Computed values

crystal & space group & functional & remark & result \\
\hline
BaSnRuO5 & R-3m & r2SCAN meta-GGA & - & cell volume V (hexagonal axes, 192 atoms) 2454 Å³ \\
HfTa2O7 & Pnna & r2SCAN meta-GGA & - & cell volume V (40 atoms) 488.4 Å³; volume per atom 12.21 Å³ \\
Ta2WNb3C3N3 & P31m & PET-OMat-S (machine-learned potential) & - & volume of the unit cell 130.9 Å³; number of formula units Z 1; volume per atom 10.90 Å³ \\
antimony(III) oxyfluoride (SbOF) & P21/c & r2SCAN+rVV10 & - & unit cell volume 190.3 Å³; number of atoms in the cell 12 \\
ordered In0.5Ga0.5As & Pm & PET-OMAD-S (machine-learned potential) & - & conventional cell volume (16 atoms) 406.8 Å³ \\
Cs5RbFe2O5 & Cm & PBE+U & - & cell volume V (26 atoms) 703.3 Å³ \\
ordered Sn0.25Si0.75 & P3m1 & GFN1-xTB (tight binding) & - & unit cell volume (8 atoms) 192.9 Å³; volume per atom 24.11 Å³ \\
defect chalcopyrite ZnGa2Se4 & I-4 & GGA-PBEsol & - & cell volume V 329.3 Å³; number of atoms in the cell 14; volume per atom 23.52 Å³ \\
LaAuSi & I-4m2 & r2SCAN meta-GGA & - & volume of the conventional unit cell 281.6 Å³; number of formula units Z 4 \\
Cu2PdBr8 & C2/m & r2SCAN+rVV10 & - & cell volume V 631.0 Å³; number of atoms in the cell 22 \\
Ga7N2P2As3 & Cm & r2SCAN meta-GGA & - & unit cell volume (Z = 2) 510.8 Å³ \\
PdAgZnIn & F-43m & HSE06 hybrid DFT & - & unit cell volume (Z = 4) 269.1 Å³; volume per atom 16.82 Å³ \\
hafnium germanate (HfGeO4) & P-4m2 & MACE-MPA-0 (machine-learned potential) & - & unit-cell volume 64.71 Å³; number of formula units Z 1 \\
U3NpOs2 & Cm & r2SCAN meta-GGA & - & volume of the conventional unit cell 220.6 Å³; number of formula units Z 2 \\
CdZn2S3 & Cc & DFT-LDA & - & unit cell volume (24 atoms) 492.6 Å³ \\
Li2Ag2SeTe & P-6m2 & DFT-LDA & doubtful: it relaxed to a cell whose proportions differ from the given one's by over 8% & volume of the unit cell 115.8 Å³; number of formula units Z 1; volume per atom 19.30 Å³ \\
TaSi2 & Cmcm & MS0 & - & unit-cell volume (12 atoms) 177.6 Å³ \\
matlockite-type BaFCl & P4/nmm & SCAN & - & unit cell volume 138.9 Å³; number of atoms in the cell 6 \\
MoP & P-6m2 & vdW-DF-cx & - & cell volume V (2 atoms) 28.50 Å³ \\
Ac2MgTiO6 & P21/m & r2SCAN meta-GGA & - & cell volume V 255.2 Å³; number of atoms in the cell 20 \\
NbTaCo3Ir & R3m & MACE-MPA-0 (machine-learned potential) & - & unit cell volume (hexagonal axes, 18 atoms) 244.0 Å³ \\
GeSnC2 & P-6m2 & r2SCAN+rVV10 & - & cell volume V 68.52 Å³; number of formula units Z 1; volume per atom 17.13 Å³ \\
YAlCO & R-3m & r2SCAN meta-GGA & - & volume of the conventional unit cell (hexagonal axes) 320.4 Å³; number of atoms in the cell 24; volume per atom 13.35 Å³ \\
RbSnP & P63mc & HSEsol & - & conventional cell volume (Z = 2) 182.1 Å³; volume per atom 30.35 Å³ \\
Ac4N2Se3 & C2/m & MACE-MPA-0 (machine-learned potential) & doubtful: it relaxed to a cell whose proportions differ from the given one's by over 8% & volume of the unit cell (Z = 2) 536.8 Å³ \\
La10OSe14 & I41/acd & AM05 & - & unit cell volume 5200 Å³; number of atoms in the cell 200 \\
Pt3P2 & P-4m2 & r2SCAN+SOC & - & unit-cell volume 78.25 Å³; number of atoms in the cell 5 \\
Ra2Zn4AsP3 & Amm2 & DFT-LDA & - & volume of the conventional unit cell 419.8 Å³; number of formula units Z 2 \\
LaY4Ta2O12 & Cm & r2SCAN meta-GGA & - & unit cell volume (38 atoms) 525.1 Å³ \\
yttrium lithium fluoride (LiYF4) & I41/a & rev-vdW-DF2 & - & unit-cell volume (24 atoms) 289.4 Å³ \\
Ti4GeN2O & Amm2 & HSEsol & - & cell volume V (16 atoms) 174.0 Å³ \\
InGaPAs & Pmm2 & PET-OMAD-S (machine-learned potential) & - & unit-cell volume 96.00 Å³; number of formula units Z 1 \\